- stannite Cu₂ZnSnS₄: r²SCAN unit-cell volume (16 atoms) 317.0 Å³
- LuB₁₂ in Fm3̄m, #225: PBE unit cell volume (Z = 4) 413.9 Å³
- TiP₂Se₆ in R3, #146: r2SCAN+rVV10 conventional cell volume (hexagonal axes, Z = 3) 694.4 Å³
- La3Rh4Ga2 in C2/m: PBEsol unit cell volume 368.1 Å³, number of atoms in the cell 18
- MnGa₄ in Im3̄m, #229: MS2 cell volume V (Z = 2) 170.3 Å³
- ScNi4Al in Cmmm: PBEsol unit-cell volume (Z = 2) 154.4 Å³
- CsTmO₂ in R3̄m, #166: HSE06 unit cell volume (hexagonal axes, 12 atoms) 216.1 Å³, volume per atom 18.01 Å³
- Sn₂Se₃Te in Cc, #9: rev-vdW-DF2 volume of the conventional unit cell 662.7 Å³, number of formula units Z 4